Calculated properties

At the HSE06 level, Co5Cu (P-6m2) shows a magnetization M of 1.60 Bohr magnetons per atom.

At the HSE06 level, Ba3Re2O7 (Cmcm) shows a magnetization M of 0.00 Bohr magnetons per atom.

At the r2SCAN+rVV10 level, Rb3GdI4Br2 (C2) shows a magnetization M of 0.70 Bohr magnetons per atom.

At the r2SCAN level, fcc Fe23B6 shows a magnetization M of 1.98 Bohr magnetons per atom.

At the r2SCAN level, Zr3TaMo2B2CN3 (Amm2) shows a magnetization M of 0.00 Bohr magnetons per atom.

According to r2SCAN+U+rVV10, K3PbMn2Cl9 (P-3m1) has a magnetization M of 0.00 Bohr magnetons per atom.

At the r2SCAN level, CaMn2P2 (P-3m1) shows a magnetization M of 0.00 Bohr magnetons per atom.

According to r2SCAN, KNa2PO4 (P21/c) has a magnetization M of 0.00 Bohr magnetons per atom.

At the PBEsol level, CrRh2Pb (I4/mmm) (+2% biaxial strain in the (001) plane) shows a magnetization M of 0.00 Bohr magnetons per atom.

At the r2SCAN+rVV10 level, Na2AmCl6 (P42/mnm) shows a magnetization M of 0.00 Bohr magnetons per atom.

According to r2SCAN, GdNi5Si3 (Pnma) has a magnetization M of 0.00 Bohr magnetons per atom.

At the r2SCAN+rVV10 level, AcCl3 (P63/m) shows a magnetization M of 0.00 Bohr magnetons per atom.

According to r2SCAN, Hf6Co7Al16 (Fm-3m) has a magnetization M of 0.22 Bohr magnetons per atom.

At the r2SCAN level, Cu2OF2 (Ibam) shows a magnetization M of 0.40 Bohr magnetons per atom.

At the r2SCAN+U+rVV10 level, RbTl2VI6 (R3) shows a magnetization M of 0.20 Bohr magnetons per atom.

According to HSE06, La8Ti7Sb8SiO48 (P312) has a magnetization M of 0.00 Bohr magnetons per atom.